DFT results

DFT (r2SCAN) run on MgIrGa2 (Cmcm) finished: minimum Ir–Ga interatomic distance = 2.54 Å, minimum Mg–Ir interatomic distance = 2.68 Å
DFT (r2SCAN) run on orthorhombic B₄O₇Sn (Pmn2₁) finished: a-axis hole effective mass = 1.6 m0, hole effective mass along the b axis = 1.8 m0, effective mass of holes in the c direction = 1.9 m0
GW (G₀W₀@r2SCAN) run on rhombohedral Hg₃Te₇Zn₄ (R3m), R3m-type order, 14% pairs of dissimilar atoms finished: computed energy band gap = 0.64 eV
DFT (r2SCAN) run on cubic V (Im3̄m), -0.75% [111] uniaxial strain (remark: doubtful) finished: ab-plane electron-phonon resistivity at room temperature = 31.24 uOhm cm, c-axis electron-phonon resistivity at room temperature = 31.24 uOhm cm, dimensionless electron–phonon coupling λel-ph = 2.006, mean free path le of conduction electrons at room temperature = 1.309 nm [observed: unstrained V (Im-3m): resistivity 19.9 μΩ cm (293 K), resistivity 19.6 μΩ cm (electrical conductivity); unstrained V (bcc, Im-3m): electron–phonon coupling constant 0.6]
DFT (r2SCAN) run on monoclinic AgAlCuIn₂LiMg₄S₁₀ (P2₁) finished: volume per atom = 22.1 Å3/atom
DFT (r2SCAN) run on monoclinic AcGeO₅Y (C2/c) finished: minimum Ge–O interatomic distance = 1.77 Å, minimum Y–O interatomic distance = 2.12 Å, minimum Ac–O interatomic distance = 2.30 Å
DFT (r2SCAN) run on VO2(M1) (P21/c), (11-1) surface, ending in O over V2O2 finished: local magnetic moment of the topmost V atoms = 0.73 Bohr magnetons
DFT (r2SCAN) run on rhombohedral Be₂F₈K₂Sr (R3̄m) finished: energy above the convex hull = 0.0 meV/atom, atomization energy per atom = 5.00 eV atom⁻¹, calculated density = 3.28 g cm⁻³
DFT (r2SCAN) run on orthorhombic AlIn₄P₃Sb₂ (Imm2) finished: effective mass of electrons = 0.06 m0
DFT (r2SCAN) run on orthorhombic CFe₇Ta (Cmmm) finished: K0 = 172 GPa
DFT (r2SCAN) run on monoclinic GdP₅ (P2₁/m), 600 K finished: cubic-to-harmonic force ratio in percent at classical thermal displacements = 23, percent of heat-carrying phonon scattering due to four-phonon processes = 7, Wigner coherence term as a percentage of total κL = 4
DFT (r2SCAN) run on trigonal INiO₆Rb (P312), 3 GPa finished: strong optical absorption onset E_onset at 10 μm⁻¹ = 2.005 eV, R(589 nm) = 28.75 %, optical constant n at 589 nm = 3.115, extinction coefficient at 589 nm = 0.745, optical constant n at 193 nm = 1.289, extinction coefficient at 193 nm = 0.641